ordered Hg₀.₇₅Cd₀.₂₅Te (space group P4̄3m, cubic), Cd_Hg + Hg_Cd antisite pair, charge: 0 / r²SCAN+rVV10 / defect formation energy E_form of a closely spaced antisite pair: -0.01 eV
inverse spinel NiAl₂O₄ (space group P4₁22, tetragonal), Al_Ni + Ni_Al antisite pair, charge: 0 / r²SCAN+U / defect formation energy E_form of a closely spaced antisite pair: 0.47 eV
Ca₃Ga₂N₄ (space group C2/c, monoclinic), Ca_Ga + Ga_Ca antisite pair, charge: 0 / r²SCAN / defect formation energy E_form of a closely spaced antisite pair: 3.34 eV
LaRhSi₂ (space group Cmcm, orthorhombic), Rh_Si + Si_Rh antisite pair, charge: 0 / r²SCAN / defect formation energy E_form of a closely spaced antisite pair: 0.30 eV
La2Hf2O7 (space group P21), Hf and La on each other's sites, charge: 0 / r²SCAN / defect formation energy E_form of a closely spaced antisite pair: 2.34 eV
D88 Ti₅Si₃, Si_Ti + Ti_Si antisite pair, charge: 0 / r²SCAN / defect formation energy E_form of a closely spaced antisite pair: 4.47 eV
ScCoB₄ (space group Pbam, orthorhombic), B_Co + Co_B antisite pair, charge: 0 / r²SCAN / defect formation energy E_form of a closely spaced antisite pair: 3.90 eV
TiW₃ (space group Fm3̄m, cubic), Ti_W + W_Ti antisite pair, charge: 0 / r²SCAN / defect formation energy E_form of a closely spaced antisite pair: -0.18 eV
Cu5Sc5O13 (space group P1), Cu and Sc on each other's sites, charge: 0 / r²SCAN / defect formation energy E_form of a closely spaced antisite pair: 1.54 eV